Calculated properties

Formula & Theory & Remark & Result \\
\hline
P-3m1 TiTe2(0001) on R-3c CaCO3(0001) & r²SCAN+rVV10 & this method failed a lab check: work of separation & work of separation 0.22 J/m² \\
orthorhombic Ag3PSe4(010)/tetragonal LaOF(101) & r²SCAN+rVV10 & - & work of separation 0.568 J/m²; shortest distance across 2.30 Å; interface dipole 0.964 eV \\
tetragonal MoSi2(001)/bcc Mo(100) & r²SCAN+rVV10 & - & work of separation 5.67 J/m²; shortest distance across 2.66 Å; contact potential 0.69 eV \\
cubic YPd3(110)/zircon-type CaCrO4(101) & r²SCAN+rVV10 & this method failed a lab check: work of separation & work of separation 1.84 J/m² \\
rhombohedral AgInO2(01-12)/hexagonal BN(0001) & r²SCAN+rVV10 & - & work of separation 0.456 J/m²; shortest distance across 1.58 Å; interface dipole -0.0382 eV \\
α-Th(110)/cubic FeRh(110), coincidence cell 3 & r²SCAN+rVV10 & - & work of separation 2.96 J/m²; shortest distance across 2.69 Å; contact potential -1.70 eV \\
cubic SrTiO3(100)/tetragonal Cu2S(101) & r²SCAN+rVV10 & - & work of separation 0.764 J/m²; shortest distance across 1.88 Å; interface dipole -1.83 eV \\
P63mc AlN(11-20) on Fm-3m ZrO2(110), fit 3 & r²SCAN+rVV10 & - & work of separation 2.00 J/m²; shortest distance across 1.76 Å; interface dipole 1.77 eV \\
cubic CoSi2(111)/rhombohedral NaNO3(0001) & r²SCAN+rVV10 & this method failed a lab check: work of separation & work of separation 1.01 J/m² \\
cubic TiN(100)/monoclinic YTaO4(010) & r²SCAN+rVV10 & this method failed a lab check: work of separation & work of separation 0.705 J/m² \\
hexagonal SrIn2P2(0001)/trigonal La2O3(0001) & r²SCAN+rVV10 & - & work of separation 0.756 J/m²; shortest distance across 3.24 Å; interface dipole 0.425 eV \\
cubic YB6(110)/monoclinic InGa3N4(010) [wurtzite (11-20)] & r²SCAN+rVV10 & this method failed a lab check: work of separation & work of separation 2.45 J/m² \\